Simulation summary

Task: estimate the LDA result for barium cuprate (BaCuO$_2$) (space group P4/nmm, No. 129) (remark: doubtful).
Answer: unit-cell volume 111.8 Å³ and number of atoms in the cell 8

Q: What does PBE+U give for GdAu$_2$ZnAl (space group Cmme, No. 67)?
A: The unit-cell volume is 403.6 Å³ and the number of atoms in the cell is 20.

Q: What does r²SCAN+rVV10 give for K4Tl3Cl8 (space group C2/m)?
A: The unit-cell volume is 929.7 Å³, the number of formula units Z is 2 and the volume per atom is 30.99 Å³.

Task: estimate the r2SCAN result for ZrBi$_2$ (space group I4/mcm, No. 140).
Answer: unit-cell volume 320.4 Å³, number of formula units Z 4 and volume per atom 26.70 Å³

Task: estimate the SevenNet-0 (machine-learned potential) result for Ba$_2$Au$_2$Sn (space group C2/c, No. 15).
Answer: unit-cell volume (20 atoms) 632.4 Å³

Q: What does PET-OMat-S (machine-learned potential) give for Ag$_2$CuSn (space group Pm, No. 6)?
A: The unit-cell volume (Z = 2) is 143.3 Å³.

Q: What does LDA give for CrB-type YGe (space group Cmcm, No. 63)?
A: The unit-cell volume is 171.5 Å³ and the number of formula units Z is 4.

Q: What does PBE give for ordered Cd$_{0.2}$Zn$_{0.8}$S$_{0.8}$Se$_{0.2}$ (space group R3m, No. 160)?
A: The unit-cell volume (hexagonal axes) is 657.4 Å³, the number of atoms in the cell is 30 and the volume per atom is 21.91 Å³.